First-principles data

compound & symmetry & functional & net moment [μB/atom] \\
\hline
ScZr2Fe & Cmcm, No. 63 & LDA & 0.00 \\
Na8Fe2Bi7As2 & I4/mmm & r²SCAN & 0.00 \\